compound; symmetry; system; method; remark; result
cubic diamond (carbon); -; substitutional Ir dopant (Ir_C); HSE06; -; "zero-phonon line (ZPL) for hole capture at q = 0 3.19 eV; lattice relaxation energy for hole capture by the 0 charge state 0.31 eV; ⟨ħω⟩ (h⁺ capture, initial q = 0) 94 meV; lower-bound estimate of the Huang–Rhys parameter S for hole trapping in charge state 0 3.3; classical barrier for nonradiative hole capture in charge state 0 6.65 eV; free-to-bound emission peak (radiative hole capture, initial q = 0) 2.88 eV"
La3Pt2Zn4; C2/m, monoclinic; Ni substituting for Pt (Ni_Pt), sublattice concentration 1/6; PBEsol; -; substitution energy E_sub 1.60 eV
CeAc2CrO6; Fm-3m, cubic; -; r²SCAN+U; -; "interband transition threshold 3.84 eV; solar absorptance at zero transmittance 84 %; VLT (10 nm film) 89 %; mean ε2 over 800–2500 nm (interband only, no Drude term) 0.12"
ordered Mg0.75Zn0.25O; P-6m2, hexagonal; +1.5% equibiaxial strain in (0001); HSE06; -; calculated bandgap energy 3.89 eV
sulvanite Cu3VS4; P-43m; F on S's site; HSE06; -; "(+1/0) CTL above the VBM 0.25 eV; (+1/0) CTL below the CBM 1.78 eV; (0/-1) CTL above the VBM 1.52 eV; (0/-1) CTL below the CBM 0.52 eV"
Ag2MgGeO4; I-4, tetragonal; electrons; HSE06 + SOC; -; "Seebeck coefficient at room temperature and a carrier concentration of 1e+18 cm⁻³ -354 μV/K; Seebeck coefficient at room temperature and a carrier concentration of 1e+19 cm⁻³ -169 μV/K; Seebeck coefficient at room temperature and a carrier concentration of 1e+20 cm⁻³ -48 μV/K"
CdHgZn2Te4; Aem2, orthorhombic; ordered, space group Cm, 62% unlike pairs; Stillinger-Weber (force field); -; atomic volume 31.0 A^3/atom
Rb3Mg2Cl7; I4/mmm, tetragonal; -; r²SCAN+rVV10; -; "rigidity modulus 13.9 GPa; elastic modulus 36.0 GPa; Poisson's ratio (μ) 0.30; mass density 2.87 g/cm^3; bulk modulus 30.0 GPa; Ranganathan–Ostoja-Starzewski anisotropy index 1.0"
Zr3WMn8; P1; -; r2SCAN; -; "occupation n_4d per Zr atom 3.3; barycentre of the filled part of the Zr 4d band referenced to the Fermi energy -1.88 eV; occupation n_5d per W atom 5.2; barycentre of the filled part of the W 5d band referenced to the Fermi energy -1.75 eV; occupation n_3d per Mn atom 5.6; barycentre of the filled part of the Mn 3d band referenced to the Fermi energy -2.90 eV"
Rb2Y2US6; C2/m, monoclinic; -; r²SCAN+rVV10; -; "effective electron mass in the a direction 16 m₀; me* along b 28 m₀"
HfZr4N5; I4/m; -; r2SCAN; -; elastic tensor component C16 44.5 GPa
Zr2AuAl2; C2/m; Ag substituting for Au, 1 in 6; OFR2; -; mean density of states in a window of roughly ±0.4 eV centred on EF 0.621 states/eV per atom
tetragonal BaNi2P4; -; (101)-oriented surface, terminated by Ba over NiP and, on the other side, terminated by NiP over 2 P; r2SCAN; -; "average surface energy 0.97 J m-2; mean tensile surface stress averaged over in-plane directions 0.3 N/m"
C5H6O4Zn; P2/c, monoclinic; -; r²SCAN+rVV10; -; bulk modulus 17.7 GPa
Mg3Y3IrPt2; P-62m, hexagonal; -; MACE-MPA-0 (machine-learned potential); -; bulk modulus B0 81 GPa
(CH7N4)(C3H2O5N5); P-1; -; HSE06; -; calculated bandgap energy 2.66 eV
Th6Mn23-type Hf6Co23; -; -; r2SCAN; -; "Co–Co nearest-neighbor distance 2.33 Å; minimum Hf–Co interatomic distance 2.75 Å"
Sr3ScP3; P21/c, monoclinic; La substituting for Sr (La_Sr), site multiplicity 4, Wyckoff letter e, coordinates 0.4 0.23 0.92; r²SCAN+rVV10 with HSE06 band edges; -; "unpaired-electron count n_unp at a net charge of +1 0.00; unpaired-electron count n_unp at a net charge of 0 1"
LiCa2Mn2Si5O14(OH); P-1, triclinic; -; r²SCAN+U; -; "avg. Bader vol. (Li) 3.3 Å3; avg. Bader vol. (Ca) 11.8 Å3; avg. Bader vol. (Mn) 10.0 Å3; avg. Bader vol. (H) 1.1 Å3; avg. Bader vol. (Si) 2.8 Å3; avg. Bader vol. (O) 15.6 Å3"
AuSnF6; P-1, triclinic; (212)-oriented surface, terminated by F over 2 F; r²SCAN+rVV10; -; "energy of occupied surface states above the valence band maximum 0.68 eV; tensile surface stress τ averaged over in-plane directions 0.5 N/m"
cubic MgPd(110) grown on orthorhombic PdS2(001); -; -; r²SCAN+rVV10; this method failed a lab check: work of separation; work of separation per unit area 0.99 J m-2
CoPd; Pmma; -; r2SCAN; -; "average Bader charge of Co 0.40 e; average Bader charge of Pd -0.40 e"
Sr5MgSe6; C2/m, monoclinic; -; PBEsol; -; ε(0) 15.3
Rh3In2Sb; Cmcm; -; r2SCAN; -; "Fermi-level DOS projected onto Rh 4d orbitals (per eV per Rh atom) 0.34; Fermi-level DOS projected onto In 5s orbitals (per eV per In atom) 0.059; Fermi-level DOS projected onto In 5p orbitals (per eV per In atom) 0.19; Fermi-level DOS projected onto Sb 5s orbitals (per eV per Sb atom) 0.059; Fermi-level DOS projected onto Sb 5p orbitals (per eV per Sb atom) 0.23"